{"compound": "Mg14HgZnO16", "space_group": "#123", "method": "hybrid DFT (HSE06)", "net magnetic moment [μB per atom]": 0.00}
{"compound": "YFe4Ni8", "space_group": "#139", "method": "DFT (r2SCAN)", "net magnetic moment [μB per atom]": 1.27}